DFT results

## PaCe4P5 (I4/m)
DFT (r2SCAN) results
net moment: 0.00 μB/formula unit

## AlCuLi4Ge2 (I-42d)
DFT (PBE) results
net moment: 0.00 μB/formula unit

## Hf3AlN5 (R-3m)
DFT (r2SCAN) results
net moment: 0.00 μB/formula unit

## Sr2As3O9I (P-3)
r²SCAN+rVV10 results
net moment: 0.00 μB/formula unit

## Zr2ScCTe (Cmcm)
DFT (r2SCAN) results
net moment: 0.00 μB/formula unit

## Nb2BAs (P6_3/mmc)
DFT (r2SCAN) results
net moment: 0.00 μB/formula unit

## Pd12V3Ti (P4/mmm)
DFT (r2SCAN) results
net moment: 0.00 μB/formula unit

## AuCu3-type Pt3Tm
DFT (r2SCAN) results
remark: 4f moments left out
net moment: 0.00 μB/formula unit

## TlPd2Tm5 (I4/mcm)
DFT (r2SCAN) results
remark: 4f moments left out
net moment: 0.00 μB/formula unit

## Rb3KLi2Y2O2F10 (C2/c)
r²SCAN+rVV10 results
net moment: 0.00 μB/formula unit

## PtCuPd4Fe2 (Cmmm)
hybrid DFT (HSE06) results
remark: another spin order may be lower
net moment: 8.33 μB/formula unit

## trigonal Rb2GeF6
DFT (r2SCAN) results
net moment: 0.00 μB/formula unit